Crystal & Space group & Case & Method & Remark & Result \\
\hline
TiAsTe & Immm & - & r2SCAN & - & Te a-axis RMS displacement at 298 K 0.073 Å; root mean square displacement (RMSD) of Te along the crystallographic b axis at 298 K 0.069 Å; rms thermal displacement of Te atoms parallel to c at 298 K 0.069 Å \\
MgMn2(PO4)2 & P-1 & - & r²SCAN+U & - & maximum phonon wavenumber 1135 cm^-1; highest longitudinal-optic mode frequency at the Brillouin zone centre 1135 cm^-1; first moment of the normalized phonon density of states 465 cm^-1; Debye temperature from the mean lattice vibrational frequency 893 K; largest phonon band gap 271 cm^-1; phonon zero-point energy EZP 86.5 meV atom⁻¹ \\
Ru4AuGa5 & P4/mmm & - & r2SCAN & - & shear modulus G 66.2 GPa; Young's modulus E 178 GPa; negative ratio of transverse to axial strain 0.35; crystal density 11.2 g/cm^3; hydrostatic bulk modulus 194 GPa; universal anisotropy factor AU 0.34 \\
MgCd2SSe2 & P3m1 & Bi_{Se} (next to 3 Cd and 3 Mg), substituted fraction x = 1/18 & r²SCAN+D3(BJ) & doubtful: the moment doesn't fit the electron count, so bands are partly filled on this k-mesh & net μ_spin per cell 0.778 Bohr magnetons; largest local magnetic moment (spin contribution) 0.216 Bohr magnetons \\
ordered Sn0.75Ge0.25Se & R3m & - & PBEsol & without LO-TO splitting & highest optical phonon frequency at Γ 147 cm^-1 \\
Ba2Zn4Ga3Si & P-4m2 & - & r2SCAN & - & bare plasma frequency ωpl 4.51 eV; Fermi velocity vF (rms) 6.13 ×10⁵ m/s; ρ0λ product 15.7 ×10⁻¹⁶ Ω m²; minimum unscreened plasma frequency 3.19 eV; largest intraband plasma frequency 5.04 eV; product of resistivity and electron mean free path along the most favourable axis 12.6 ×10⁻¹⁶ Ω m² \\
K2HgCl2F2 & Pbam & - & r2SCAN & - & distance between the nearest mercury and fluorine atoms 2.35 Å; distance between the nearest mercury and chlorine atoms 2.66 Å; distance between the nearest potassium and fluorine atoms 2.73 Å \\
TaNi5 & C2/m & - & optB88-vdW & doubtful: it includes the strain energy of another functional's geometry & heat of formation -0.3 eV atom⁻¹ \\
Ta5Mo3 & C2/m & - & r2SCAN & - & bare plasma frequency ωpl 5.71 eV; Fermi velocity vF (rms) 5.30 ×10⁵ m/s; ρ0λ product 8.68 ×10⁻¹⁶ Ω m²; minimum unscreened plasma frequency 4.77 eV; largest intraband plasma frequency 6.83 eV; product of resistivity and electron mean free path along the most favourable axis 6.14 ×10⁻¹⁶ Ω m² \\
Nd7Co6Al7 & P4/mbm & - & r2SCAN & - & neodymium 5d occupation number per atom 2.4; band center ε_5d − EF of occupied Nd states -2.06 eV; cobalt 3d occupation number per atom 7.9; band center ε_3d − EF of occupied Co states -1.68 eV; aluminum 3p occupation number per atom 2.2; band center ε_3p − EF of occupied Al states -2.29 eV \\
Sr2Pb(OH)8 & P2_1/c & - & r2SCAN & - & E above hull 0.0 meV atom⁻¹; cohesive energy per atom 4.07 eV atom⁻¹; crystal density 4.47 g/cm^3; energy of formation including the spin-orbit interaction -1.541 eV atom⁻¹ \\
K2ZnS2 & Ibam & - & r²SCAN+rVV10 & - & density of states effective mass for electrons 0.31 m0; conduction band effective density of states Nc at 300 K 4.3e+18 per cm³; CB1–CB2 separation 1.12 eV; effective hole mass 3.3 m0; DOS effective mass m*_DOS (holes) 5.7 m0; NV (300 K) 3.4e+20 per cm³ \\